Calculated properties

Pd1 Se6 Ta2 (C2/m) by r²SCAN+rVV10 -> electrons per atom (filled shells, Pd 4d) 9.0, band centre from the Fermi level (filled shells, Pd 4d) -3.32 eV, electrons per atom (filled shells, Ta 5d) 3.7, electrons per atom (filled shells, Se 4p) 4.3, band centre from the Fermi level (filled shells, Se 4p) -3.37 eV
MnPt(001) (P4/mmm)/PbTiO3(100) (P4mm) contact by r²SCAN+rVV10 with HSE06 band edges (remark: this method failed a lab check: a barrier's change between two metals on one substrate) -> electron barrier 0.32 eV, hole barrier 2.54 eV
ZrCuSiAs-type LaZnAsO, C(As) by HSE06 hybrid DFT (remark: further charges may be stable) -> transition level above valence band (0/-1) 0.36 eV, transition level below conduction band (0/-1) 0.95 eV
ScPtPdIn (F-43m), -2.4% biaxial strain in the (111) plane by r2SCAN meta-GGA -> density of states within about 0.2 eV of the Fermi level 0.442 states/eV per atom, mean Fermi velocity 7.063 10⁵ m/s, energy relative to the unstrained cell 17.01 meV/atom, mean in-plane stress, positive in tension -6.618 GPa
Ba1 Ca1 O6 Sn2 (Pmn21) by r2SCAN meta-GGA -> bulk over shear modulus 1.83, longitudinal sound speed 6.53 km/s, transverse sound speed 3.67 km/s, mean sound speed 4.08 km/s, Debye temperature 512 K, minimum lattice thermal conductivity 1.4 W/(m K)
Al1 Ga3 Ti4 (Pmmm) by r2SCAN meta-GGA -> formation energy -0.5 eV/atom
Ba1 O6 Sr5 (C2/m) by HSE06 hybrid DFT -> calculated band gap 4.4 eV
C8H8S4 (P21/c) by r²SCAN+rVV10 -> mean Bader charge (C) -0.17 e, mean Bader charge (H) 0.03 e, mean Bader charge (S) 0.29 e
BN (P-6m2), +0.5% uniaxial strain along [0001] by r²SCAN+rVV10 -> energy relative to the unstrained cell 0.025 meV/atom, uniaxial stress, positive in tension 0.183 GPa
La2O2(CO3) (lanthanum oxycarbonate) (Cmcm) by r2SCAN meta-GGA -> energy above hull 22 meV/atom, cohesive energy 6.74 eV/atom, density 5.33 g/cm³
Fm-3m MgO(100) on P63/mmc AgCoO2(10-10) by r²SCAN+rVV10 -> work of separation 0.878 J/m², shortest distance across 2.04 Å, interface dipole -0.974 eV
AlP(110) (F-43m)/Ba2BiSbO6(10-11) (R-3) stack by r²SCAN+rVV10 -> work of separation 0.826 J/m², shortest distance across 1.75 Å, interface dipole 1.96 eV
Bi2O3 (bismuth oxide) (P21/c), free holes by HSE06 + SOC -> Seebeck coefficient at 300 K (doping 1e+18 per cm³) 618 μV/K, Seebeck coefficient at 300 K (doping 1e+19 per cm³) 420 μV/K, Seebeck coefficient at 300 K (doping 1e+20 per cm³) 228 μV/K, Seebeck coefficient at 300 K (doping 1e+21 per cm³) 62 μV/K
Mg4 Mo2 O9 (C2/c) by r²SCAN+U -> shear modulus 72.4 GPa, Young's modulus 188 GPa, Poisson ratio 0.30, density 4.51 g/cm³, hydrostatic bulk modulus 155 GPa, universal anisotropy index 0.36
Nd2 O4 Se1 Si1 (Pbcm), at 300 K by r2SCAN meta-GGA -> lattice thermal conductivity (a) 2.3 W/(m K), lattice thermal conductivity (b) 3.2 W/(m K), lattice thermal conductivity (c) 2.1 W/(m K)
Fe3Si (triiron silicide) (P63/mmc) by r2SCAN meta-GGA -> field gradient Vzz (Fe) 2.59 ×10²¹ V/m², field gradient's asymmetry (Fe) 0.22, field gradient Vzz (Si) -0.44 ×10²¹ V/m², field gradient's asymmetry (Si) 0.00
TiNi (nitinol) (Pnma) by SOGGA11 (remark: doubtful: it relaxed to a cell whose proportions differ from the given one's by over 8%) -> density of states within about 0.2 eV of the Fermi level 1.001 states/eV per atom
C1 Si1 Ta2 (P63/mmc) by r2SCAN meta-GGA -> mass that the first step takes up as Al 3.4 %
YTaO4 (yttrium tantalate) (I-4m2) by SCAN+rVV10 (remark: doubtful) -> electron effective mass 0.50 m_e
K2TeO3 (potassium tellurite) (Cc) by DFT-LDA -> hole mass (harmonic mean over directions) 2.883 m_e
beta-silicon nitride, electron self-trapping by r2SCAN meta-GGA (remark: the carrier may be free) -> trapping energy 0.28 eV, level below conduction band 2.30 eV, distortion energy 2.02 eV
C15 LaIr2 by r2SCAN meta-GGA -> interband ε2 (0.5 eV) 86, interband ε2 (0.75 eV) 67, interband ε2 (1 eV) 55, interband ε2 (1.25 eV) 60, interband ε2 (1.5 eV) 56, interband ε2 (2 eV) 25
Ge/ZnS0.625Te0.375 on Ge(110) by HSE06 + SOC -> hole barrier from the first layer into the second 1.13 eV, calculated first layer's gap 0.716 eV, calculated second layer's gap 1.99 eV
Ge1 Li2 S4 Zn1 (Pc) by r2SCAN meta-GGA -> hole Frohlich coupling 1.53, hole polaron binding 72 meV, mean longitudinal polar phonon 46 meV
Al5 As1 P2 Sb2 (I-4m2) by DFT (PBEsol) -> elastic constant C33 98.24 GPa, elastic constant C44 44.74 GPa, Poisson's ratio (Hill average) 0.278, Vickers hardness (empirical estimate) 5.397 GPa, longitudinal speed of sound in a polycrystal 5.736 km/s, transverse speed of sound in a polycrystal 3.181 km/s
Fe1 Ga1 Ni2 (110) surface (Fm-3m), Fe1 Ga1 Ni2 termination above Fe1 Ga1 Ni2 by r2SCAN meta-GGA -> surface energy 1.7 J/m2
NiPt6Ga2 (C2/m) by r2SCAN meta-GGA -> quadrupole coupling size (Ga) 13.3 MHz, highest NQR line (Ga) 7.24 MHz
1T'-tantalum ditelluride (C2/m) by r2SCAN meta-GGA -> root-mean-square Fermi velocity 4.08 10⁵ m/s, plasma frequency along a 1.47 eV, plasma frequency along b 3.53 eV, plasma frequency along c 1.49 eV, mean plasma frequency within the layers in r2SCAN 2.70 eV
Ag1 La3 S7 Si1 (P63) by r2SCAN meta-GGA -> electron Frohlich coupling 1.94, electron polaron binding 65 meV, electron polaron mass 1.6 m_e, hole Frohlich coupling 2.26, hole polaron binding 76 meV, hole polaron mass 2.3 m_e
Ce1 Cu1 Li1 S3 (P21/m) by r2SCAN meta-GGA -> energy above hull 33 meV/atom, cohesive energy 4.52 eV/atom, density 4.44 g/cm³
As1 Ga3 In1 P3 (P3m1) by r2SCAN meta-GGA (remark: without LO-TO splitting) -> highest zone-center phonon 379 cm-1
Na2 Pd1 S2 (Cmc21) by r2SCAN meta-GGA -> rms displacement at 298 K (Na, a) 0.141 Å, rms displacement at 298 K (Na, b) 0.133 Å, rms displacement at 298 K (Na, c) 0.151 Å, rms displacement at 298 K (Pd, a) 0.079 Å, rms displacement at 298 K (Pd, b) 0.099 Å, rms displacement at 298 K (Pd, c) 0.098 Å